Simulation summary

We ran r2SCAN meta-GGA on Fe2PtAl (F-43m, No. 216) and found that its E_form is -0.48 eV atom⁻¹.